{"formula": "Ti2CoAl4", "sg": "Cm", "xc": "PBEsol+SOC", "calculated band gap Eg [eV]": 0.00}
{"formula": "ZrTiPt2Si4", "sg": "C2/m", "case": "2 + 2 superlattice", "xc": "HSEsol", "calculated band gap Eg [eV]": 0.00}